Simulation summary

| crystal | symmetry | case | functional | remark | 900 K Seebeck coefficient when doped to 1e+18 carriers per cubic centimeter [μV/K] | 900 K Seebeck coefficient when doped to 1e+19 carriers per cubic centimeter [μV/K] | 900 K Seebeck coefficient when doped to 1e+20 carriers per cubic centimeter [μV/K] | 900 K Seebeck coefficient when doped to 1e+21 carriers per cubic centimeter [μV/K] |
|---|---|---|---|---|---|---|---|---|
| Bi2(SO4)3 | R-3 | holes | r²SCAN+SOC | The holes are so heavy that they may hop rather than move in bands, which the calculation assumes | 841 | 642 | 444 | 244 |